| Compound | Theory | Remark | Φ_Bn [eV] | Φ_Bp [eV] |
|---|---|---|---|---|
| VB (010) (Cmcm)/CdSe (110) (F-43m) interface | r2SCAN+rVV10 with HSE06 band edges | this method failed a lab check: a barrier's change between two metals on one substrate | -0.32 | 1.71 |